First-principles data

Ge–Si0.125Ge0.75Sn0.125 heterointerface grown on Ge(001)
functional: HSE06+SOC
ΔEc (Si0.125Ge0.75Sn0.125 relative to Ge): 0.00149 eV
ΔEv (Ge relative to Si0.125Ge0.75Sn0.125): -0.108 eV
calculated band gap Eg of Ge: 0.716 eV
calculated band gap Eg of Si0.125Ge0.75Sn0.125: 0.609 eV

Ba0.5Pb0.5Hf0.5Ge0.5O3–SrZrO3 heterointerface grown on SrZrO3(001)
functional: a dielectric-dependent hybrid+SOC
remark: this method failed a lab check: barrier for electrons
ΔEc (SrZrO3 relative to Ba0.5Pb0.5Hf0.5Ge0.5O3): 0.501 eV

GaAs/AlAs0.4375P0.5625 on GaAs(110)
functional: HSE06+SOC
ΔEc (AlAs0.4375P0.5625 relative to GaAs): -0.080 eV
ΔEv (GaAs relative to AlAs0.4375P0.5625): 0.765 eV
calculated band gap Eg of GaAs: 1.304 eV
calculated band gap Eg of AlAs0.4375P0.5625: 1.989 eV

β-Al0.5In0.25Ga1.25O3/β-Ga2O3 on β-Al0.5In0.25Ga1.25O3(010)
functional: a dielectric-dependent hybrid+SOC
ΔEc (β-Ga2O3 relative to β-Al0.5In0.25Ga1.25O3): -0.234 eV
calculated band gap Eg of β-Al0.5In0.25Ga1.25O3: 5.135 eV
calculated band gap Eg of β-Ga2O3: 4.993 eV